DFT results

With r²SCAN, we obtain for Cs2Al2P2S (space group C2/m) (+1% biaxial strain in the (001) plane) an energy relative to the unstrained structure of 1.420 meV per atom and a mean in-plane stress σ∥ (positive = tensile) of 0.800 GPa.
With HSE, we obtain for CaSn2S3 (space group I4/mmm) (+0.5% uniaxial strain along [100]) an energy relative to the unstrained structure of 0.150 meV per atom and a uniaxial stress (tension positive) of 0.393 GPa.
With MACE-MPA-0+D3(BJ) (machine-learned potential), we obtain for KAlTe2 (space group P42/m) ((001) plane strained biaxially by +3%, remaining dimensions unchanged) an energy relative to the unstrained structure of 4.446 meV per atom and a mean in-plane stress σ∥ (positive = tensile) of 0.494 GPa.